{"compound": "LiLaO₂", "space_group": "P2₁/c", "method": "r2SCAN meta-GGA", "C46 [GPa]": 4.1}